{"compound": "NdTiNbO6", "space_group": "P3, #143", "method": "PBEsol", "E_g (PBEsol, f bands excluded, Hubbard-I valence) [eV]": 3.6}